{"formula": "KRhTeSe", "sg": "R3m", "xc": "HSE06 hybrid DFT", "volume of the conventional unit cell (hexagonal axes) [Å³]": 304.9, "number of formula units Z": 3, "volume per atom [Å³]": 25.41}
{"formula": "monoclinic Ni2AlP", "sg": "P2_1/c, No. 14", "xc": "DFT (PBEsol)", "unit cell volume (16 atoms) [Å³]": 193.5}
{"formula": "copper", "xc": "DFT (PBEsol)", "unit cell volume (4 atoms) [Å³]": 45.44}
{"formula": "(NS2F2)(AsF6)", "sg": "P21/m", "xc": "r2SCAN+D4", "unit cell volume [Å³]": 364.6, "number of formula units Z": 2}
{"formula": "monoclinic BaLaBi2Se6", "sg": "P2_1/c, No. 14", "xc": "r2SCAN+rVV10", "unit cell volume (40 atoms) [Å³]": 1145}
{"formula": "LaSc2Al2", "sg": "P4/mbm", "xc": "SevenNet-l3i5 (machine-learned potential)", "cell volume V (Z = 2) [Å³]": 233.6, "volume per atom [Å³]": 23.36}
{"formula": "WAg", "sg": "Cmmm", "xc": "TPSS", "remark": "doubtful: it relaxed to a cell whose proportions differ from the given one's by over 8%", "unit cell volume [Å³]": 65.11, "number of formula units Z": 2, "volume per atom [Å³]": 16.28}
{"formula": "orthorhombic Ru2IrNi", "sg": "Pmm2, No. 25", "xc": "r2SCAN meta-GGA", "conventional cell volume (4 atoms) [Å³]": 52.05}
{"formula": "B2 ScCu", "xc": "r2SCAN+rVV10", "unit cell volume (2 atoms) [Å³]": 33.52}
{"formula": "cubic CrRu3", "sg": "Pm-3m, No. 221", "xc": "DFT (PBEsol)", "conventional cell volume (Z = 1) [Å³]": 51.71}
{"formula": "monoclinic Sn2Bi2Se5", "sg": "Cm, No. 8", "xc": "DFT (PBE)", "conventional cell volume (18 atoms) [Å³]": 550.1}
{"formula": "tetragonal TaMoFe4Al2", "sg": "P4/mmm, No. 123", "xc": "r2SCAN meta-GGA", "conventional cell volume (Z = 1) [Å³]": 104.5, "volume per atom [Å³]": 13.06}
{"formula": "orthorhombic ScGeSbTe4", "sg": "Cccm, No. 66", "xc": "SevenNet-0 (machine-learned potential)", "unit cell volume [Å³]": 867.9, "number of atoms in the cell": 28}
{"formula": "orthorhombic SrSn2O3", "sg": "Cmcm, No. 63", "xc": "vdW-DF2", "unit cell volume (Z = 4) [Å³]": 499.5}
{"formula": "β-lithium aluminide", "xc": "DFT-LDA", "conventional cell volume (Z = 8) [Å³]": 242.5}
{"formula": "V2O3F", "sg": "Cmcm", "xc": "r2SCAN+U", "volume of the conventional unit cell [Å³]": 259.4, "number of formula units Z": 4}
{"formula": "ScZrIr2", "sg": "Cmmm", "xc": "MACE-MPA-0 (machine-learned potential)", "remark": "doubtful: it relaxed to a cell whose proportions differ from the given one's by over 8%", "unit cell volume (8 atoms) [Å³]": 140.5}
{"formula": "beta-cadmium tellurite", "xc": "DFT (PBE)", "unit-cell volume (80 atoms) [Å³]": 1266, "volume per atom [Å³]": 15.83}
{"formula": "monoclinic (H3O)Cs3(SO4)2·H2O", "sg": "Cm, No. 8", "xc": "r2SCAN meta-GGA", "cell volume (40 atoms) [Å³]": 686.0, "volume per atom [Å³]": 17.15}
{"formula": "rhombohedral bismuthyl fluoride", "sg": "R-3m, No. 166", "xc": "r2SCAN meta-GGA", "cell volume (hexagonal axes, Z = 6) [Å³]": 278.6, "volume per atom [Å³]": 15.48}
{"formula": "rhombohedral Si4CSn3", "sg": "R3m, No. 160", "xc": "r2SCAN meta-GGA", "unit cell volume (hexagonal axes) [Å³]": 553.2, "number of formula units Z": 3, "volume per atom [Å³]": 23.05}
{"formula": "WAlO4", "sg": "Cmmm", "xc": "DFT (PBEsol)", "cell volume [Å³]": 118.9, "number of formula units Z": 2}
{"formula": "monoclinic Nd2MnPdO6", "sg": "P2_1/c, No. 14", "xc": "r2SCAN+U", "cell volume V [Å³]": 246.8, "number of formula units Z": 2}
{"formula": "Cs2NaLiS2", "sg": "P-4m2", "xc": "PET-OMat-S (machine-learned potential)", "cell volume V [Å³]": 175.2, "number of atoms in the cell": 6}